| crystal | symmetry | system | functional | remark | result | experiment |
|---|---|---|---|---|---|---|
| BaCoRhAs2 | I-4m2 | - | r²SCAN | metallic, and in good metals electrons carry most of the heat | bulk over shear modulus 2.02; longitudinal sound speed 4.09 km/s; transverse sound speed 2.24 km/s; mean sound speed 2.49 km/s; Debye temperature 269 K; minimum lattice thermal conductivity 0.63 W/(m K) | - |
| Mg2NiAu4 | I4/mmm | - | r²SCAN | - | bulk modulus 114 GPa | - |
| ZrGe2O6 | C2/c | Bi substituting for Zr, 1 in 4 | DD-RSH-CAM | - | calculated widest gap near the Fermi level 3.506 eV; calculated gap between filled and empty levels 2.925 eV; net spin moment of the cell 1 μB; largest spin moment on one atom 0.235 μB | - |
| KCaSbS4 | P21/m, monoclinic | 121Sb Mössbauer spectroscopy | r2SCAN+rVV10 | - | isomer shift against InSb (Sb) 3.02 mm/s; quadrupole coupling (Sb) 1.13 mm/s; field gradient Vzz (Sb) -2.58 ×10²¹ V/m²; field gradient's asymmetry (Sb) 0.69 | - |
| AgPS | Pnma, orthorhombic | - | G0W0@r2SCAN | - | electrons' onset of fast impact ionisation by G0W0 5.41 eV; calculated band gap by G0W0, as the ionisation rates use it 0.99 eV; holes' onset of fast impact ionisation by G0W0 5.2 eV; lifetime of electrons 15 eV above the conduction bottom by G0W0 0.59 fs | - |
| Cr3Si | Pm-3n | (221) surface, no spin | GGA-PBEsol | - | work function 4.38 eV | Cr3Si (phase not stated): work function = 3.23 eV (1400 K, thermionic emission) |
| TaWMo | I4mm | - | r²SCAN | - | states at Fermi level with spin-orbit coupling 0.36 per eV per atom | - |
| Mg2HfSnO6 | R3, rhombohedral | - | r²SCAN | - | elastic constant (C15) -3.5 GPa | - |
| Cd2ZnTe3 | Cc, monoclinic | substitutional Sm impurity at the Cd site, 4a site (0, 0.08, 0), most favorable growth conditions for the defect | r2SCAN+rVV10 with HSE06 band edges | - | formation energy with Fermi level at valence band top (charge +1) 0.42 eV; formation energy with Fermi level at valence band top (charge 0) 2.17 eV; formation energy with Fermi level at valence band top (charge -1) 4.24 eV | - |
| disodium diselenide | R3m, rhombohedral | - | GW (G0W0@HSE06) | - | calculated smallest direct gap 2.452 eV | - |
| Rh4CuIn3 | P4/mmm, tetragonal | - | r²SCAN | - | plasma frequency 4.53 eV; rms Fermi velocity 5.51 ×10⁵ m/s; resistivity times mean free path 15.0 ×10⁻¹⁶ Ω m²; lowest plasma frequency 4.32 eV; highest plasma frequency 4.64 eV; resistivity times mean free path along best axis 14.6 ×10⁻¹⁶ Ω m² | - |
| Ca3Fe2Si3O12 | Ia-3d | - | r2SCAN+U | - | mean phonon frequency (Ca) 234 cm-1; mean phonon frequency (Fe) 254 cm-1; mean phonon frequency (Si) 572 cm-1; mean phonon frequency (O) 490 cm-1 | - |
| MgHg2ZnS4 | R3m, rhombohedral | - | r²SCAN | - | hole mass (harmonic mean over directions) 0.314 m_e | - |
| gallium arsenide/In0.3125Ga0.6875As0.1875P0.8125 interface on a (001) GaAs substrate | - | - | HSE06+SOC | - | electron barrier from the first layer into the second 0.172 eV; hole barrier from the first layer into the second 0.315 eV; calculated first layer's gap 1.304 eV; calculated second layer's gap 1.790 eV | - |
| TaCoIrPt | Pmmm, orthorhombic | - | r2SCAN+SOC | - | orbital moments (spins along b, Ta) -0.001 μB; orbital moments (spins along b, Co) 0.077 μB | - |
| SrCa2PbTe2Se2 | P2/m, monoclinic | - | GGA-PBEsol | - | bulk modulus 44 GPa | - |
| nickel disilicide (111)/WSi2N4 monolayer | - | - | r2SCAN+rVV10 | - | unrelaxed work of separation 0.318 J/m²; spacing 3.354 Å; work function of the contact 4.665 eV; change of vacuum level on adding the sheet -0.314 eV | - |
| Sc3Ni8Rh | R3m, rhombohedral | - | r²SCAN | - | site moments (Rh) 0.45 μB | - |
| Pt13Ag3 | Amm2, orthorhombic | - | HSE | - | density of states within about 0.4 eV of the Fermi level 0.854 states/eV per atom | - |
| Au3GaAl | Pmmn, orthorhombic | - | r²SCAN | - | resistivity times mean free path along worst axis 17.8 ×10⁻¹⁶ Ω m² | - |
| NaGa3Te5 | P213, cubic | - | HSE | - | calculated band gap 1.71 eV | - |
| Nb4WMo3 | P4/mmm, tetragonal | - | r²SCAN | - | states at the Fermi level per eV per atom of its element (Nb 4d) 0.39; states at the Fermi level per eV per atom of its element (W 5d) 0.51; states at the Fermi level per eV per atom of its element (Mo 4d) 0.51 | - |
| CaCoF6 | R-3m, rhombohedral | lattice parameters set to BaCoF6 values | GGA-PBEsol | - | density of states within about 0.2 eV of the Fermi level 0.791 states/eV per atom; spin polarisation near the Fermi level -99.98 %; largest spin moment on one atom 0.748 μB | - |
| Zn2In2S5 | R3m | - | r2SCAN+rVV10 | - | energy above hull 86 meV/atom; cohesive energy 3.45 eV/atom; density 4.41 g/cm³ | - |